With HSE06 hybrid DFT, we obtain for CoFO2Sr [P2_1/m, No. 11] a volume of the unit cell (Z = 4) of 291.4 Å³. With r2SCAN meta-GGA, we obtain for BaO6SSi [F-43m, No. 216] a cell volume V of 376.7 Å³ and a number of atoms in the cell of 36. Calculations on O2Ru [P4_2/mnm, No. 136] with DFT (PBEsol) yield a volume of the unit cell of 61.72 Å³, a number of atoms in the cell of 6 and a volume per atom of 10.29 Å³. Calculations on CoRh [Pm-3m, No. 221] with DFT (PBEsol) yield a volume of the unit cell (Z = 1) of 24.94 Å³. Calculations on LaNi2Si2 [I4/mmm, No. 139] with r2SCAN meta-GGA yield a unit cell volume of 162.7 Å³, a number of atoms in the cell of 10 and a volume per atom of 16.27 Å³. Calculations on B1 HNa with vdW-DF2 yield a conventional cell volume of 111.1 Å³, a number of atoms in the cell of 8 and a volume per atom of 13.89 Å³. With revTPSS, we obtain for BeZn4Te5 [Cm] a unit cell volume (20 atoms) of 541.1 Å³. With HSE06 hybrid DFT, we obtain for CsPS3 [Immm, No. 71] a conventional cell volume (Z = 4) of 662.6 Å³ and a volume per atom of 33.13 Å³. With DFT (PBEsol), we obtain for FK [P6_3/mmc, No. 194] a unit-cell volume (4 atoms) of 91.03 Å³. Calculations on Ag2B [Immm, No. 71] with r2SCAN meta-GGA yield a cell volume (6 atoms) of 87.69 Å³. Calculations on stannite-type Cu2Se4SnZn with r2SCAN meta-GGA yield a conventional cell volume (Z = 2) of 369.6 Å³. Calculations on AgAuLaLi [R3m, No. 160] with r²SCAN+SOC yield a cell volume V (hexagonal axes, Z = 3) of 268.7 Å³. With r²SCAN50+SOC, we obtain for Ge4SSe3 [R-3m, No. 166] a volume of the conventional unit cell (hexagonal axes, 24 atoms) of 515.4 Å³. Calculations on In4P3Sb [R3m, No. 160] with optPBE-vdW yield a unit cell volume (hexagonal axes) of 700.0 Å³ and a number of formula units Z of 3. Calculations on FeHfMnSn2 [I-4m2, No. 119] with r2SCAN meta-GGA yield a cell volume (Z = 2) of 191.6 Å³. Calculations on V5MnSi2 [P-4m2] with r2SCAN meta-GGA yield a volume of the unit cell (Z = 1) of 98.66 Å³. With DFT (PBEsol), we obtain for BiHMgTl [P4/nmm, No. 129] a unit cell volume of 166.6 Å³, a number of formula units Z of 2 and a volume per atom of 20.83 Å³. Calculations on CdHgO2 [Pmmn, No. 59] with DFT-LDA yield a volume of the unit cell (8 atoms) of 103.5 Å³ and a volume per atom of 12.94 Å³. Calculations on FeS [P6_3/mmc, No. 194] with MACE-MPA-0 (machine-learned potential) yield a unit cell volume (4 atoms) of 49.69 Å³. Calculations on Au6Cu2In [Immm, No. 71] with SOGGA yield a cell volume V (18 atoms) of 288.4 Å³. With r²SCAN+U, we obtain for CaNi(SeO3)2 [C2/c] a unit cell volume of 592.0 Å³ and a number of formula units Z of 4. With r2SCAN meta-GGA, we obtain for O9Sc2Se3 [P6_3/m, No. 176] a unit cell volume of 445.2 Å³, a number of formula units Z of 2 and a volume per atom of 15.90 Å³. With r2SCAN meta-GGA, we obtain for Ga6HfSc [P4/mmm, No. 123] a volume of the unit cell of 134.6 Å³, a number of atoms in the cell of 8 and a volume per atom of 16.82 Å³. Calculations on AgBrCl2ILiTl2 [Pmm2, No. 25] with MACE-MPA-0 (machine-learned potential) yield a volume of the conventional unit cell of 252.1 Å³, a number of formula units Z of 1 and a volume per atom of 31.52 Å³.